Simulation summary

* Ca2CuF6 (No. 64): r2SCAN largest phonon frequency in the Brillouin zone 562 1/cm, highest zone-centre LO frequency 561 1/cm, centroid of the phonon DOS 264 1/cm, T_D derived from the average phonon frequency 507 K, largest phonon band gap 34 1/cm, vibrational energy at 0 K 49.1 meV/atom